Computed values

Calculations on NiFeSb2O8 (space group Cmmm) with SevenNet-0 (machine-learned potential) yield a unit cell volume of 276.3 Å³ and a number of atoms in the cell of 24. Calculations on orthorhombic Sc2CuSe (space group Cmcm, no. 63) with r2SCAN+rVV10 yield a cell volume V (16 atoms) of 302.4 Å³. With MACE-MPA-0 (machine-learned potential), we obtain for trigonal InGaSb2 (space group P3m1, no. 156) a cell volume of 394.6 Å³ and a number of formula units Z of 3. With r²SCAN, we obtain for orthorhombic CaPt5P2 (space group Immm, no. 71) a unit cell volume of 265.3 Å³, a number of formula units Z of 2 and a volume per atom of 16.58 Å³. With PBEsol, we obtain for trigonal MgCd3Hg2S6 (space group P3m1, no. 156) a cell volume V of 294.9 Å³ and a number of formula units Z of 1. With PBEsol+D3(BJ), we obtain for cubic barium calcium tungsten oxide a volume of the unit cell (40 atoms) of 570.5 Å³. Calculations on cubic Pd4MgAl3 (space group Im-3m, no. 229) with r²SCAN yield a unit cell volume of 231.8 Å³, a number of formula units Z of 2 and a volume per atom of 14.49 Å³. With PBEsol, we obtain for orthorhombic Y2MnRu2 (space group Immm, no. 71) a conventional cell volume of 190.2 Å³ and a number of formula units Z of 2. Calculations on LaNiZn (space group P-62m) with PBEsol yield a volume of the conventional unit cell of 170.5 Å³ and a number of atoms in the cell of 9. Calculations on cubic UB12 (uranium dodecaboride) (space group Fm-3m, no. 225) with r²SCAN yield a volume of the unit cell of 413.4 Å³ and a number of atoms in the cell of 52. Calculations on TiAuZn2 (space group F-43m) with PBEsol yield a unit cell volume (16 atoms) of 241.2 Å³ and a volume per atom of 15.07 Å³. Calculations on orthorhombic SrAg2Hg6 (space group Immm, no. 71) with HSE06 yield a unit cell volume (Z = 2) of 464.0 Å³. Calculations on L12 Cu3Ag (space group Pm-3m) with SevenNet-0 (machine-learned potential) yield a cell volume of 53.51 Å³ and a number of formula units Z of 1. Calculations on orthorhombic HfGe2 (hafnium digermanide) (space group Cmcm, no. 63) with PBEsol yield a unit cell volume (Z = 4) of 208.4 Å³ and a volume per atom of 17.37 Å³. Calculations on tetragonal Sc3RuPt2 (space group P4/mmm, no. 123) with PBEsol yield a unit cell volume (Z = 1) of 100.4 Å³ and a volume per atom of 16.73 Å³. With r²SCAN, we obtain for Eu3BiO7 (space group P-1) a unit cell volume of 319.2 Å³, a number of formula units Z of 2 and a volume per atom of 14.51 Å³. Calculations on trigonal BaMoSbO6 (space group P312, no. 149) with r²SCAN yield a unit cell volume (Z = 1) of 140.8 Å³ and a volume per atom of 15.65 Å³. With SG4, we obtain for orthorhombic Ge2Te2Se (space group Cmc2_1, no. 36) a cell volume (Z = 4) of 494.3 Å³. Calculations on BiI3-type iron trichloride with r2SCAN+rVV10 (remark: not the ground state) yield a volume of the unit cell (hexagonal axes) of 545.1 Å³ and a number of atoms in the cell of 24. Calculations on BaTeSe2 (space group P4mm) with WC yield a cell volume V (4 atoms) of 123.3 Å³. Calculations on monoclinic ordered K0.5Na0.5VO3 (space group C2, no. 5) with r²SCAN yield a cell volume V (40 atoms) of 620.8 Å³. Calculations on cubic LuRu (space group Pm-3m, no. 221) with HSEsol+SOC yield a unit cell volume (2 atoms) of 35.51 Å³. With vdW-DF3-opt1, we obtain for orthorhombic La5YSnSiC2 (space group Immm, no. 71) a cell volume V (Z = 2) of 523.6 Å³. With MACE-MPA-0 (machine-learned potential), we obtain for SrAg2GaS4 (space group I-42m) a conventional cell volume of 356.0 Å³, a number of atoms in the cell of 16 and a volume per atom of 22.25 Å³. With r²SCAN, we obtain for tetragonal Pt4Au3Sn (space group I4/mmm, no. 139) a unit-cell volume of 266.3 Å³ and a number of formula units Z of 2. Calculations on LaCoH6 (space group R-3m) with r2SCANh yield a volume of the unit cell (hexagonal axes, 24 atoms) of 202.0 Å³. Calculations on orthorhombic In4P2NSb (space group Pmm2, no. 25) with PBE yield a unit-cell volume of 205.0 Å³ and a number of formula units Z of 1. Calculations on trigonal LaMgAg2In2 (space group P-3m1, no. 164) with SG4 yield a unit cell volume (Z = 1) of 137.7 Å³. Calculations on orthorhombic PtRh4Ni3 (space group Pmm2, no. 25) with SevenNet-0 (machine-learned potential) yield a unit cell volume of 107.0 Å³ and a number of formula units Z of 1. Calculations on trigonal Ga5SbP6 (space group P3m1, no. 156) with PET-OMat-S (machine-learned potential) yield a unit cell volume (12 atoms) of 268.3 Å³. Calculations on trigonal ordered Sn0.125Ge0.25Si0.625 (space group P3m1, no. 156) with PBEsol yield a volume of the conventional unit cell (8 atoms) of 177.4 Å³ and a volume per atom of 22.17 Å³. With WC, we obtain for monoclinic ordered Ag2Te0.5SeS1.5 (space group C2/m, no. 12) a volume of the conventional unit cell (20 atoms) of 390.2 Å³ and a volume per atom of 19.51 Å³.